Simulation summary

PBEsol run on TaVCo2 in P21/m, at 8 GPa finished: volume = 12.4 Å3/atom
r2SCAN run on InHf5S8 in C2/m finished: CIELAB lightness L* = 54, a* (CIELAB colour) = 8, CIELAB yellow-blue coordinate b* = -4, CIELAB chroma = 9
r²SCAN+rVV10 and r²SCAN run on BaSrMgSbP in Cmc21 finished: Fröhlich α (electrons) = 0.922, electron polaron binding energy Ep = 23 meV, e⁻ polaron eff. mass = 0.44 m_e, hole Fröhlich coupling constant = 1.09, polaron binding energy for holes = 27 meV, polaron-renormalized hole effective mass = 0.60 m_e
PET-MAD-S 1.6 (machine-learned potential) run on RaSr2RhO5 in Immm (remark: without LO-TO splitting) finished: maximum zone-center phonon frequency (no LO-TO splitting) = 574 cm-1
r2SCAN run on Y3O3S in R-3 finished: electron population outside the atomic regions per formula unit = 0.31
r²SCAN+rVV10 run on KVBr2F4 in C2/m finished: energy spacing of the two uppermost valence bands = 0.27 eV
r2SCAN run on CaAlGeH in P4/nmm finished: mass density = 3.37 g/cc, energy relative to the most stable decomposition products = 27 meV per atom, cohesive energy per atom = 3.51 eV/atom
r2SCAN run on La12Co6Te in Im-3 finished: logarithmic derivative of the magnetic moment with respect to volume = 3.31, hydrostatic bulk modulus = 35.7 GPa
r²SCAN+rVV10 run on cubic LaZn(110) on top of cubic LaCd(110) finished: work per unit area to separate the interface into two free surfaces = 1.92 J m⁻², shortest interatomic distance across the interface = 3.18 Å, interfacial contact potential = -0.175 eV
r2SCAN run on ZrNbGa2Al4 in P4mm finished: net magnetic moment μ = 0.00 Bohr magnetons per atom
HSE12 run on LiCuSc2Te4 in I-42m finished: calculated minimum direct band gap = 2.573 eV, Hill-averaged shear modulus GH = 8.80 GPa, modulus of elasticity (Hill average) = 24.33 GPa, C11 = 42.38 GPa, C12 = 32.24 GPa, C13 = 30.08 GPa
r2SCAN run on Pd3BBi in Pm-3m finished: bare Drude plasma energy = 5.04 eV, lowest plasmon energy = 13.80 eV, absorptance averaged over the solar spectrum in the opaque limit = 45 %, visible light transmittance of a 10 nm film = 18 %, mean imaginary part of the interband dielectric function from 800 to 2500 nm = 22